Simulation summary

Compound; Symmetry; Functional; Result
La5P4O; I4; r²SCAN+rVV10; "states at the Fermi level per eV per atom of its element (La 5d) 0.35; states at the Fermi level per eV per atom of its element (La 4f) 0.044; states at the Fermi level per eV per atom of its element (P 3p) 0.063; states at the Fermi level per eV per atom of its element (O 2p) 0.030"
FePd2Pt; P4/mmm; r2SCAN meta-GGA; "states at the Fermi level per eV per atom of its element (Fe 3d) 0.79; states at the Fermi level per eV per atom of its element (Pd 4d) 0.36; states at the Fermi level per eV per atom of its element (Pt 5d) 0.71"
Nb2NiTe6; C2/m; r²SCAN+rVV10; "states at the Fermi level per eV per atom of its element (Ni 3d) 0.24; states at the Fermi level per eV per atom of its element (Nb 4d) 0.50; states at the Fermi level per eV per atom of its element (Te 5s) 0.006; states at the Fermi level per eV per atom of its element (Te 5p) 0.16"
Sr2Mg4InGe3; P-4m2; r2SCAN meta-GGA; "states at the Fermi level per eV per atom of its element (Sr 4d) 0.18; states at the Fermi level per eV per atom of its element (In 5s) 0.10; states at the Fermi level per eV per atom of its element (In 5p) 0.41; states at the Fermi level per eV per atom of its element (Ge 4s) 0.021; states at the Fermi level per eV per atom of its element (Ge 4p) 0.39"